1. LiGeON in Pca2$_{1}$: PBE0 unit cell volume (Z = 4) 174.1 Å³, volume per atom 10.88 Å³
2. rock-salt HfN: revPBE unit cell volume 94.75 Å³, number of atoms in the cell 8, volume per atom 11.84 Å³